Simulation summary

Formula  Symmetry  Method  Total DOS at the Fermi energy calculated with SOC [per eV per atom]
As4 Hf1 Ni1 Pd3 Ti1 Zr1  Pm  r2SCAN  0.11
Au2 Ca1 Ga1  Pnma  r2SCAN  0.26